Calculated properties

BAl₂P₂As in #156 by rSCAN -> me* 0.35 m0
TiMoN₂ (titanium molybdenum nitride) in #187 by PBEsol -> incompressibility 332 GPa